Crystal  Symmetry  Case  Theory  Remark  Result
Sr2CaPd2  Immm  -  r²SCAN  -  width of the energy range where the principal components of Re ε differ in sign 0.00 eV; ⟨ε_2^inter⟩ (800–2500 nm) 25
Al2Si2O7  C2/m  interstitial H  HSE06  The perfect crystal gains by a distortion that a defect or a carrier set off in another calculation, so it is probably unstable at 0 K, and these numbers are for the undistorted form  (+/-) defect level above the top of the valence band 4.96 eV; (+/-) defect level below the bottom of the conduction band 2.33 eV
amorphous (HfO₂)₀.₆₉₇(Ta₂O₅)₀.₁₂₄(SiO₂)₀.₁₈  -  -  r2SCAN+rVV10  a learned potential made the glass  average Z*(Hf) 5.02 e; average Z*(O) -2.35 e; average Z*(Si) 3.67 e; average Z*(Ta) 5.84 e
Mn₄Bi₂O₉  C2/c  (010)-oriented surface  r²SCAN  -  surface ionization energy 4.71 eV